First-principles data

[r2SCAN + spin-orbit coupling] MnCu3Au4 (Pmma, orthorhombic): hardness parameter κ = 2.25, BH_max limit = 36 kJ/m³, magnetic polarization J (spin only) = 0.42 T